Simulation summary

According to r2SCAN meta-GGA, Ni4Pd3W (space group I4/mmm) has a plasma energy of 3.60 eV, a r.m.s. Fermi speed of 2.98 ×10⁵ m/s, a ρ_0λ product of 13.1 ×10⁻¹⁶ Ω m², a lowest plasma frequency ω_p of 3.17 eV, a maximum Drude plasma frequency of 3.80 eV and a ρ × λ (best axis) of 12.1 ×10⁻¹⁶ Ω m².
At the r2SCAN meta-GGA level, Cr2MnSi (space group Immm) shows a plasma energy of 3.06 eV, a r.m.s. Fermi speed of 2.56 ×10⁵ m/s, a ρ_0λ product of 14.9 ×10⁻¹⁶ Ω m², a lowest plasma frequency ω_p of 1.59 eV, a maximum Drude plasma frequency of 4.01 eV and a ρ × λ (best axis) of 10.4 ×10⁻¹⁶ Ω m².
According to r2SCAN meta-GGA, AgLa2Rh3Sn4 (space group P-4m2) has a plasma energy of 4.02 eV, a r.m.s. Fermi speed of 4.56 ×10⁵ m/s, a ρ_0λ product of 14.5 ×10⁻¹⁶ Ω m², a lowest plasma frequency ω_p of 2.85 eV, a maximum Drude plasma frequency of 4.49 eV and a ρ × λ (best axis) of 11.7 ×10⁻¹⁶ Ω m².
At the r2SCAN meta-GGA level, Mo2NbV2 (space group R-3m) shows a plasma energy of 5.27 eV, a r.m.s. Fermi speed of 4.58 ×10⁵ m/s, a ρ_0λ product of 8.87 ×10⁻¹⁶ Ω m², a lowest plasma frequency ω_p of 5.22 eV, a maximum Drude plasma frequency of 5.37 eV and a ρ × λ (best axis) of 8.75 ×10⁻¹⁶ Ω m².
According to r2SCAN meta-GGA, Remeika phase Rh4Sm3Sn13 has a plasma energy of 1.96 eV, a r.m.s. Fermi speed of 3.39 ×10⁵ m/s and a ρ_0λ product of 46.4 ×10⁻¹⁶ Ω m².
According to r2SCAN meta-GGA, Ca2Ga5Rh3 (space group Ibam) has a plasma energy of 2.56 eV, a r.m.s. Fermi speed of 2.88 ×10⁵ m/s, a ρ_0λ product of 23.8 ×10⁻¹⁶ Ω m², a lowest plasma frequency ω_p of 2.36 eV, a maximum Drude plasma frequency of 2.66 eV and a ρ × λ (best axis) of 22.0 ×10⁻¹⁶ Ω m².
According to r2SCAN meta-GGA, Cr13V3 (space group Amm2) has a plasma energy of 4.22 eV, a r.m.s. Fermi speed of 4.05 ×10⁵ m/s, a ρ_0λ product of 12.2 ×10⁻¹⁶ Ω m², a lowest plasma frequency ω_p of 3.97 eV, a maximum Drude plasma frequency of 4.67 eV and a ρ × λ (best axis) of 9.10 ×10⁻¹⁶ Ω m².
At the r2SCAN meta-GGA level, TiNbMo2 (space group P4/mmm) shows a plasma energy of 7.84 eV, a r.m.s. Fermi speed of 5.29 ×10⁵ m/s, a ρ_0λ product of 4.88 ×10⁻¹⁶ Ω m², a lowest plasma frequency ω_p of 7.72 eV, a maximum Drude plasma frequency of 8.07 eV and a ρ × λ (best axis) of 4.65 ×10⁻¹⁶ Ω m².
At the r2SCAN meta-GGA level, Nb5S2 (space group C2/c) shows a plasma energy of 2.89 eV, a r.m.s. Fermi speed of 2.81 ×10⁵ m/s, a ρ_0λ product of 17.9 ×10⁻¹⁶ Ω m², a lowest plasma frequency ω_p of 2.06 eV, a maximum Drude plasma frequency of 3.41 eV and a ρ × λ (best axis) of 13.1 ×10⁻¹⁶ Ω m².
According to r2SCAN meta-GGA, PSeYZr (space group R3m) has a plasma energy of 2.15 eV, a r.m.s. Fermi speed of 3.66 ×10⁵ m/s, a ρ_0λ product of 44.2 ×10⁻¹⁶ Ω m², a lowest plasma frequency ω_p of 1.37 eV, a maximum Drude plasma frequency of 2.45 eV and a ρ × λ (best axis) of 35.4 ×10⁻¹⁶ Ω m².
According to r2SCAN meta-GGA, Ca3Sn3Zn2 (space group Cmcm) has a plasma energy of 1.60 eV, a r.m.s. Fermi speed of 3.65 ×10⁵ m/s, a ρ_0λ product of 79.1 ×10⁻¹⁶ Ω m², a lowest plasma frequency ω_p of 1.28 eV, a maximum Drude plasma frequency of 2.08 eV and a ρ × λ (best axis) of 50.9 ×10⁻¹⁶ Ω m².
According to r2SCAN meta-GGA, CoPd12Pt3 (space group P4/mmm) has a plasma energy of 5.51 eV, a r.m.s. Fermi speed of 3.67 ×10⁵ m/s, a ρ_0λ product of 7.64 ×10⁻¹⁶ Ω m², a lowest plasma frequency ω_p of 5.23 eV, a maximum Drude plasma frequency of 5.65 eV and a ρ × λ (best axis) of 7.28 ×10⁻¹⁶ Ω m².
At the r2SCAN+rVV10 level, AsGe2La6S3 (space group C2/m) shows a plasma energy of 2.68 eV, a r.m.s. Fermi speed of 5.83 ×10⁵ m/s, a ρ_0λ product of 40.5 ×10⁻¹⁶ Ω m², a lowest plasma frequency ω_p of 2.41 eV, a maximum Drude plasma frequency of 2.86 eV and a ρ × λ (best axis) of 35.6 ×10⁻¹⁶ Ω m².
According to r2SCAN meta-GGA, In3Mg5 (space group Fmmm) has a plasma energy of 7.38 eV, a r.m.s. Fermi speed of 11.5 ×10⁵ m/s, a ρ_0λ product of 11.0 ×10⁻¹⁶ Ω m², a lowest plasma frequency ω_p of 6.80 eV, a maximum Drude plasma frequency of 7.97 eV and a ρ × λ (best axis) of 9.79 ×10⁻¹⁶ Ω m².
At the r2SCAN meta-GGA level, RuSrZn3 (space group Pm-3m) shows a plasma energy of 4.01 eV, a r.m.s. Fermi speed of 6.08 ×10⁵ m/s and a ρ_0λ product of 20.3 ×10⁻¹⁶ Ω m².
According to r2SCAN+rVV10, AgScTe3 (space group P21/m) has a plasma energy of 0.79 eV, a r.m.s. Fermi speed of 2.73 ×10⁵ m/s, a ρ_0λ product of 245 ×10⁻¹⁶ Ω m², a lowest plasma frequency ω_p of 0.22 eV, a maximum Drude plasma frequency of 1.07 eV and a ρ × λ (best axis) of 157 ×10⁻¹⁶ Ω m².
According to r2SCAN+rVV10, As2Se3TeY6 (space group C2/m) has a plasma energy of 3.46 eV, a r.m.s. Fermi speed of 5.71 ×10⁵ m/s, a ρ_0λ product of 24.8 ×10⁻¹⁶ Ω m², a lowest plasma frequency ω_p of 2.92 eV, a maximum Drude plasma frequency of 4.06 eV and a ρ × λ (best axis) of 18.9 ×10⁻¹⁶ Ω m².
At the r2SCAN meta-GGA level, BaY3Ru (space group Pmma) shows a plasma energy of 1.97 eV, a r.m.s. Fermi speed of 2.53 ×10⁵ m/s, a ρ_0λ product of 35.6 ×10⁻¹⁶ Ω m², a lowest plasma frequency ω_p of 1.66 eV, a maximum Drude plasma frequency of 2.20 eV and a ρ × λ (best axis) of 30.7 ×10⁻¹⁶ Ω m².
At the r2SCAN meta-GGA level, Zn6Ga (space group R-3) shows a plasma energy of 7.11 eV, a r.m.s. Fermi speed of 11.1 ×10⁵ m/s, a ρ_0λ product of 11.7 ×10⁻¹⁶ Ω m², a lowest plasma frequency ω_p of 6.67 eV, a maximum Drude plasma frequency of 7.93 eV and a ρ × λ (best axis) of 9.97 ×10⁻¹⁶ Ω m².
At the r2SCAN meta-GGA level, PrPt (space group Pnma) shows a plasma energy of 3.66 eV, a r.m.s. Fermi speed of 4.84 ×10⁵ m/s, a ρ_0λ product of 18.6 ×10⁻¹⁶ Ω m², a lowest plasma frequency ω_p of 2.99 eV, a maximum Drude plasma frequency of 4.03 eV and a ρ × λ (best axis) of 14.8 ×10⁻¹⁶ Ω m².
According to r2SCAN meta-GGA, AuGa4Pd (space group P4/mmm) has a plasma energy of 7.60 eV, a r.m.s. Fermi speed of 11.1 ×10⁵ m/s, a ρ_0λ product of 9.84 ×10⁻¹⁶ Ω m², a lowest plasma frequency ω_p of 7.33 eV, a maximum Drude plasma frequency of 7.74 eV and a ρ × λ (best axis) of 9.44 ×10⁻¹⁶ Ω m².
According to r2SCAN meta-GGA, AsBiOSc3 (space group P21/m) has a plasma energy of 2.06 eV, a r.m.s. Fermi speed of 2.94 ×10⁵ m/s, a ρ_0λ product of 36.5 ×10⁻¹⁶ Ω m², a lowest plasma frequency ω_p of 1.42 eV, a maximum Drude plasma frequency of 2.46 eV and a ρ × λ (best axis) of 27.0 ×10⁻¹⁶ Ω m².
According to r2SCAN meta-GGA, Ca2PdSrY (space group P4/mmm) has a plasma energy of 2.63 eV, a r.m.s. Fermi speed of 4.07 ×10⁵ m/s, a ρ_0λ product of 30.9 ×10⁻¹⁶ Ω m², a lowest plasma frequency ω_p of 2.36 eV, a maximum Drude plasma frequency of 3.09 eV and a ρ × λ (best axis) of 22.2 ×10⁻¹⁶ Ω m².
At the r2SCAN+rVV10 level, Br6CdTl3 (space group P21/c) shows a plasma energy of 1.38 eV, a r.m.s. Fermi speed of 2.52 ×10⁵ m/s, a ρ_0λ product of 67.5 ×10⁻¹⁶ Ω m², a lowest plasma frequency ω_p of 0.93 eV, a maximum Drude plasma frequency of 1.68 eV and a ρ × λ (best axis) of 44.2 ×10⁻¹⁶ Ω m².